DFT results

* CaMn2P2 (P-3m1), (10-11) surface, ending in Mn over P: r2SCAN Mn magnetic moment (topmost sites, within atomic spheres) 3.91 μB
* Na2RuO3 (C2/c), (010) facet, outermost layer Na3RuO4, subsurface 2 O: r2SCAN Ru magnetic moment (topmost sites, within atomic spheres) 0.54 μB
* MnFeTe2 (P-4m2), (001) surface, ending in Te over MnFe: r2SCAN+rVV10 Mn magnetic moment (topmost sites, within atomic spheres) 3.99 μB, Fe magnetic moment (topmost sites, within atomic spheres) 3.22 μB
* CsNiF3 (R-3m), (01-12) surface, ending in half a plane of F over Cs: r2SCAN+U Ni magnetic moment (topmost sites, within atomic spheres) 1.67 μB